rVV10 run on ScFBrI (space group R3m) finished: polycrystalline shear modulus in the Voigt-Reuss-Hill approximation = 13.31 GPa, Hill Young's modulus EH = 35.46 GPa, single-crystal elastic constant C11 = 88.17 GPa, single-crystal elastic constant C12 = 50.66 GPa, single-crystal elastic constant C13 = 11.93 GPa
r2SCAN+rVV10 with HSE06 band edges run on WSTe/SnS van der Waals heterostructure (remark: this method failed a lab check: barrier for holes) finished: VBO (SnS relative to WSTe) = -0.414 eV
PET-OMAD-S (machine-learned potential) run on intermetallic LaCoAl6 (space group P4/mmm, no. 123) finished: polycrystalline shear modulus in the Voigt-Reuss-Hill approximation = 48.88 GPa, Hill Young's modulus EH = 122.7 GPa, single-crystal elastic constant C11 = 141.8 GPa, single-crystal elastic constant C12 = 52.48 GPa, single-crystal elastic constant C13 = 56.42 GPa, single-crystal elastic constant C33 = 137.7 GPa
DD-RSH-CAM with spin-orbit coupling run on cubic double perovskite AlSr2SbO6 finished: calculated Eg^dir − Eg (DD-RSH-CAM) = 0.00 eV
DFT (r2SCAN) run on intermetallic MgAgZn2 (space group P4mm, no. 99) finished: calculated VBM–CBM gap = 0.00 eV
DFT (r2SCAN) run on intermetallic ZrMnFe (space group Amm2, no. 38) finished: max. atomic moment = 3.12 μ_B, magnetization = 0.72 T, magnitude of the spin polarization at the Fermi level = 10 %, magnetic energy difference ΔE = E_other − EFM (lowest-energy other order) = -34 meV per magnetic atom
DFT (r2SCAN) run on Tb3NS3 (space group Pnma, no. 62), temperature: 600 K finished: phonon thermal conductivity along the a axis = 1.0 W m⁻¹ K⁻¹, b-direction phonon thermal conductivity kph = 2.3 W m⁻¹ K⁻¹, phonon thermal conductivity parallel to c = 0.78 W m⁻¹ K⁻¹
hybrid DFT (HSE06) run on sodium aluminum phosphide (Na3AlP2) (space group Ibam, no. 72) finished: HSE06 BTE lattice thermal conductivity κL in the best-conducting direction at 300 K = 1.76 W m⁻¹ K⁻¹